Calculated properties

Calculations on Sr2LaTaO6 in C2/m with PBEsol yield a polycrystalline shear wave velocity of 2.699 km/s and a Debye temperature from elastic wave velocities of 366.5 K.
With Stillinger-Weber (force field), we obtain for ordered HgSe0.5S0.5 in Cmmm a polycrystalline shear wave velocity of 1.506 km/s and a Debye temperature from elastic wave velocities of 165.1 K.
With PET-MAD-S 1.6 (machine-learned potential), we obtain for Cu2HgGeTe4 in Aem2 a polycrystalline shear wave velocity of 1.604 km/s and a Debye temperature from elastic wave velocities of 174.4 K.
With PET-OMAD-S (machine-learned potential), we obtain for Pt9Cd2In in P-3m1 a polycrystalline shear wave velocity of 1.761 km/s and a Debye temperature from elastic wave velocities of 235.5 K.
With PBEsol, we obtain for ordered InP0.8As0.2 in I-4 a polycrystalline shear wave velocity of 2.507 km/s and a Debye temperature from elastic wave velocities of 281.4 K.
Calculations on Y6Co4AgAu in I4/mmm with PBEsol yield a polycrystalline shear wave velocity of 2.212 km/s and a Debye temperature from elastic wave velocities of 274.2 K.
Calculations on Ir3PtSn8 in Pm-3m with MACE-MPA-0 (machine-learned potential) yield a polycrystalline shear wave velocity of 1.647 km/s and a Debye temperature from elastic wave velocities of 196.5 K.
Calculations on Li4AgAu3Se4 in C2/m with PBEsol yield a polycrystalline shear wave velocity of 0.945 km/s and a Debye temperature from elastic wave velocities of 115.3 K.